First-principles data

FeNiSb in P-62m; PBEsol+DMFT (remark: not the ground state); Sommerfeld coefficient γ 38.55 mJ/(mol K²)
BiMgO3 in Pnma; r2SCAN; distance to the convex hull 86 meV per atom; cohesive energy 4.27 eV atom⁻¹; DOS(EF) 0.24 per eV per atom; unrenormalized Sommerfeld coefficient γ0 2.90 mJ/(mol K²); mass density 7.86 g cm⁻³; ΔEf with SOC -1.673 eV atom⁻¹